Calculations on Hf2Zn2Sn in Cmmm, No. 65 with DFT (r2SCAN) yield a formation energy of -0.29 eV/atom.
Calculations on La2O3 in Pnma, No. 62 with DFT (r2SCAN) yield an electron effective mass of 0.83 m_e.
Calculations on C14H26CoO6 in P-1 with r²SCAN+rVV10 yield a shear modulus of 6.4 GPa, a Young's modulus of 16.5 GPa, a Poisson ratio of 0.29, a density of 1.52 g/cm³, a hydrostatic bulk modulus of 12.6 GPa and a universal anisotropy index of 3.3.
Calculations on holes in the valence band of Ca2ZnWN4 in Pmn21, No. 31 with HSE06 + SOC yield a Seebeck coefficient at 600 K (doping 1e+18 per cm³) of 823 μV/K, a Seebeck coefficient at 600 K (doping 1e+19 per cm³) of 625 μV/K, a Seebeck coefficient at 600 K (doping 1e+20 per cm³) of 427 μV/K and a Seebeck coefficient at 600 K (doping 1e+21 per cm³) of 232 μV/K.
With DFT (r2SCAN), we obtain for Mg2NbGa4 in I4/mmm a unscreened plasma energy of free electrons of 5.30 eV, a least unscreened plasma energy over polarisations of 4.73 eV, a lowest plasmon of 14.54 eV, a sunlight absorbed by an opaque piece of 42 %, a daylight through a 10 nm film of 27 % and a width of hyperbolic range of 0.00 eV.
Calculations on Hf2AlC MAX phase with optB88-vdW yield a formation energy of -0.85 eV/atom.
Calculations on SrCa3Hf4O12 in Pm, No. 6 with hybrid DFT (HSE06) yield a formation energy of -3.46 eV/atom.
Calculations on AlGa3N2As2 in P3m1, No. 156 with DFT-PBEsol (remark: without LO-TO splitting) yield a highest zone-center phonon of 602 cm-1.